According to GGA-PBEsol, ZrNbBa2O6 (space group No. 123) has a unit-cell volume of 141.6 Å³ and a number of atoms in the cell of 10.

At the GGA-PBEsol level, Ti (space group P6/mmm) shows a conventional cell volume of 49.41 Å³ and a number of atoms in the cell of 3.

According to r²SCAN, Ni2CaGe (space group No. 59) has a unit cell volume of 139.7 Å³, a number of formula units Z of 2 and a volume per atom of 17.46 Å³.

At the CHGNet 0.3.0 (machine-learned potential) level, rock salt InN (space group No. 225) shows a unit cell volume (8 atoms) of 105.6 Å³ and a volume per atom of 13.20 Å³.

According to r²SCAN+U, NaCuO (space group I4/mmm) has a conventional cell volume of 358.1 Å³, a number of atoms in the cell of 24 and a volume per atom of 14.92 Å³.

According to r²SCAN, Ca2IrH6 (space group P-3m1) has a unit cell volume of 96.57 Å³ and a number of formula units Z of 1.

At the r²SCAN level, Ga3Cu2RbO6 (space group No. 166) shows a unit-cell volume (hexagonal axes, Z = 3) of 418.7 Å³ and a volume per atom of 11.63 Å³.

According to SevenNet-l3i5 (machine-learned potential), Cu3ZnAl2 (space group Imma) (remark: doubtful: it relaxed to a cell whose proportions differ from the given one's by over 8%) has a unit cell volume (Z = 4) of 317.4 Å³.

At the r²SCAN level, Ca2Pd12Cd2BN (space group P-4m2) shows a unit cell volume of 277.0 Å³ and a number of formula units Z of 1.

At the r²SCAN level, NbTaAsSb (space group No. 44) shows a unit cell volume of 155.0 Å³ and a number of formula units Z of 2.

According to GGA-PBE, Pb2TaBa3O9 (space group No. 123) has a conventional cell volume of 242.3 Å³ and a number of formula units Z of 1.

At the HSE level, scheelite-type YAsO4 shows a unit-cell volume (24 atoms) of 279.0 Å³.